Simulation summary

orthorhombic GaLa$_3$O$_6$ (Cmc2$_1$, No. 36)
functional: r²SCAN
conventional cell volume: 632.4 Å³
number of formula units Z: 4

rhombohedral ZnAu$_2$RhSc$_4$ (R-3m, No. 166)
functional: r²SCAN
conventional cell volume (hexagonal axes): 443.8 Å³
number of formula units Z: 3